DFT results

We ran LDA on the (100) face of Al₇Cu₂Ca₃ in C2/m, No. 12 (slab thickness = 9.0 Å) and found that its calculated band gap E_g is 0.00 eV.
When RuBi4Br2 in C2/m is calculated with r²SCAN+rVV10 shifted to the HSE06 gap, the calculated absorption edge offset above E_g is 0.39 eV, the direct absorption onset at α = 10 μm⁻¹ is 1.78 eV, the α at 589 nm (direct transitions only) is 21 per μm and the maximum theoretical PV efficiency for a 0.5-micrometer-thick absorber (direct absorption only) is 22.4 %.
We ran HSE06 on vacancy-ordered double perovskite cesium hafnium bromide in Fm3̄m, No. 225 (at the lattice parameters of Cs₂HfCl₆) and found that its lowest optical phonon frequency at Γ (imaginary shown as negative) is 36.86 1/cm.
When CdSrPF in P4/nmm, No. 129 is calculated with r²SCAN+rVV10, the mean atomic volume is 19.9 Å³ per atom.
When a N atom occupying a S lattice site (NS) in hafnium disulphide in P6₃/mmc, No. 194 (at the allowed chemical potentials that minimize its formation energy) is calculated with r²SCAN+rVV10 with HSE06 band edges (remark: further charges may be stable), the defect formation energy ΔH_D,q (q = +1, E_F = E_V) is 2.17 eV, the defect formation energy ΔH_D,q (q = 0, E_F = E_V) is 2.06 eV and the defect formation energy ΔH_D,q (q = -1, E_F = E_V) is 2.17 eV.
When a Se interstitial (Seᵢ) in Zn₂HgSe₃ in Cc, No. 9 is calculated with r²SCAN+rVV10 with HSE06 band edges, the emission bandwidth at 300 K for electron capture by a center of charge +1 is 0.28 eV.
We ran r2SCAN on K2NaScO3 in Cmme and found that its d_NN(Sc–O) is 1.94 Å, its d_NN(Na–O) is 2.34 Å and its d_NN(K–O) is 2.79 Å.
When SbO₂F in C2/c, No. 15 is calculated with r2SCAN, the average self-force constant of Sb is 586 N/m, the average self-force constant of O is 263 N/m and the average self-force constant of F is 114 N/m.
When Al₃Zn₃Nb₂ in Pmmm, No. 47 is calculated with r2SCAN, the color coordinate L* is 74, the CIE a* is 0.00, the b* is 1 and the CIELAB chroma is 1.
When melt-quenched amorphous SiSrON (36.2 at.% Si, 5.4 at.% Sr, 19.3 at.% O and 39.1 at.% N) is calculated with r²SCAN+rVV10 (remark: a learned potential made the glass; this method failed its lab check; its conductivities tend to be low), the κ_AF(100 K) is 0.390 W/m·K, the κ_AF(150 K) is 0.605 W/m·K, the κ_AF(200 K) is 0.768 W/m·K, the κ_AF(250 K) is 0.891 W/m·K, the κ_AF(400 K) is 1.11 W/m·K and the κ_AF(500 K) is 1.19 W/m·K.
We ran HSE06 on InWO₄ in Cmmm, No. 65 (+2% axial strain along [010] at fixed cross-section) (remark: doubtful: the k-mesh, or the interpolation on it, may be too coarse) and found that its electronic DOS in a window of about ±0.2 eV centered on the Fermi energy is 0.058 states/eV per atom.
When ZnCuGd₂As₂O₂ in P4̄m2, No. 115 is calculated with r2SCAN, the occupation n_2p per O atom is 4.8 and the normalized first moment of the occupied O 2p projected density of states about E_F is -3.98 eV.
We ran HSE06 on the (112̄0) face of ScCsS₂ in R3m, No. 160 (slab thickness = 17.2 Å) and found that its surface ionization potential (IP) is 4.26 eV.
When GeIBr in P3̄m1, No. 164 (4/4 superlattice) is calculated with HSE06, the calculated band gap E_g is 2.25 eV.
We ran r²SCAN+rVV10 on Ba2RuAuN in P4/mmm and found that its imaginary part of the interband dielectric function at 3 eV is 6.8 and its imaginary part of the interband dielectric function at 5 eV is 5.3.
When melt-quenched amorphous Te-Ge-Se-Sb (28 at.% Ge, 24 at.% Se and 14 at.% Sb, balance Te) is calculated with r²SCAN+rVV10 (remark: a learned potential made the glass), the mean Born effective charge (BEC) on germanium atoms is 2.29 e, the mean Born effective charge (BEC) on antimony atoms is 3.24 e, the mean Born effective charge (BEC) on selenium atoms is -2.19 e and the mean Born effective charge (BEC) on tellurium atoms is -1.71 e.
We ran r²SCAN+rVV10 on MgSb in Pbca, No. 61 and found that its bulk modulus is 42 GPa.
We ran r2SCAN on Ir₃Mn in Pmmm, No. 47 and found that its EFG tensor eigenvalue V_zz for Mn is 2.30 ×10²¹ V/m², its absolute value of eQV_zz/h at the manganese nucleus is 18.4 MHz and its highest Mn NQR frequency is 5.45 MHz.
We ran r²SCAN+rVV10 on melt-quenched amorphous Te-doped TiO₂ (14 cation % Te) (remark: a learned potential made the glass) and found that its mass per unit volume is 4.172 g/cm3, its tensile modulus is 104.788 GPa, its average cation coordination number is 5.380, its mean bond distance is 1.938 Å and its formation energy is -2.981 eV atom⁻¹.
When Ru₂MnTa in P4/mmm, No. 123 is calculated with r2SCAN, the real part of the dielectric function at 633 nm is 19 and the imaginary dielectric function ε_2(633 nm) is 26.
We ran r2SCAN on iron thiogallate in I4̄2m, No. 121 (temperature: 300 K) and found that its force from third-order IFCs as % of that from second-order IFCs at classical thermal displacements is 18, its Γ_4ph as a percentage of Γ_total for heat-carrying phonons is 6 and its tunnelling contribution as a percentage of thermal conductivity is 0.00.
We ran r2SCAN on Ba2SrAg3In9 in Fmm2 and found that its electronic DOS in a window of about ±0.4 eV centered on the Fermi energy is 0.411 states/eV per atom.
We ran SCAN on Pb₄B₂O₁₀S in P2₁/c, No. 14 and found that its calculated E_g^dir is 3.45 eV. Experiment gives Pb4B2O10S (P21/c) a band gap of 4.03 eV (monoclinic).
We ran r²SCAN+rVV10 on the (110) face of NaSi₂N₃ in Cmc2₁, No. 36 and found that its surface energy is 1.74 J m⁻².